First-principles data

Q: What does PBEsol give for Rh3Ag in Cmmm (on the lattice of Pd3Ag)?
A: The N(E) within ~0.2 eV of EF is 1.865 states/eV per atom, the mean Fermi velocity ⟨vF⟩ is 2.848 10⁵ m/s, the ħω_p (directional average) is 6.174 eV and the direction-averaged ρλ is 5.012 10⁻¹⁶ Ω m².

Q: What does rSCAN give for A15 trivanadium silicide?
A: The N(E) within ~0.2 eV of EF is 1.452 states/eV per atom.

Q: What does AM05 give for Ca2ZnSnN in P4/mmm?
A: The N(E) within ~0.2 eV of EF is 0.342 states/eV per atom.

Q: What does LDA give for the (010) surface of CoNiAs in Pnma (7.0 Å film)?
A: The N(E) within ~0.2 eV of EF is 0.764 states/eV per atom.

Q: What does r2SCAN+rVV10 give for Ta2Si (ditantalum silicide) in P-3m1 (ε_biax = -2% in the (10-10) plane)?
A: The N(E) within ~0.2 eV of EF is 0.365 states/eV per atom, the mean Fermi velocity ⟨vF⟩ is 5.220 10⁵ m/s, the strain energy is 6.676 meV per atom and the average of the two in-plane principal stresses (tension taken as positive) is -3.199 GPa.

Task: estimate the TM result for HfTaWMo in Pm (lattice parameters set to TiTaWMo values).
Answer: N(E) within ~0.2 eV of EF 0.915 states/eV per atom and mean Fermi velocity ⟨vF⟩ 4.597 10⁵ m/s

Task: estimate the HSE06 result for Ga2NSb in Pmc2_1 (under an applied pressure of 4 GPa).
Answer: N(E) within ~0.2 eV of EF 0.122 states/eV per atom

Task: estimate the r2SCAN result for La6CoSn2 in P-62m.
Answer: N(E) within ~0.2 eV of EF 1.265 states/eV per atom